Ti₅Mo₄Ni [P4/mmm] was studied in MACE-MPA-0 (machine-learned potential) (remark: without LO-TO splitting), where its top optical phonon equals 248 cm⁻¹. Within HSE, Ag2CuAl [Pmmm] is found to have a density of states within about 0.2 eV of the Fermi level of 0.236 states/eV per atom and a mean Fermi velocity of 12.72 10⁵ m/s. Within r²SCAN, Ti₄Ge₃Si (014) [P2₁/m] (top layer Ti₄Ge₃Si, then Ti₄Ge₃Si) is found to have an outer atoms move out from slab middle (Ti) of -0.19 Å, an outer atoms move out from slab middle (Ge) of 0.15 Å and an outer atoms move out from slab middle (Si) of 0.07 Å. Na₂InPuTe₄ [P2/m] was studied in r2SCAN+rVV10, where its electrons per atom (filled shells, Te 5s) equals 1.7, its band centre from the Fermi level (filled shells, Te 5s) equals -10.72 eV, its electrons per atom (filled shells, Te 5p) equals 4.6 and its band centre from the Fermi level (filled shells, Te 5p) equals -2.17 eV. Dy₂Co₇B₃ [P6/mmm] was studied in r²SCAN, where its energy of formation equals -0.34 eV per atom. Within r2SCAN+rVV10, C₃₀H₂₈N₂O₄ [P-1] is found to have a mean Bader charge (C) of 0.21 e, a mean Bader charge (H) of 0.03 e, a mean Bader charge (O) of -1.20 e and a mean Bader charge (N) of -1.27 e. Cd₂GeO₄ [R-3] was studied in HSE, where its computed least direct gap equals 2.90 eV. Within r²SCAN, InZrSeS [R3m] is found to have a volume of 24.7 Å³ per atom.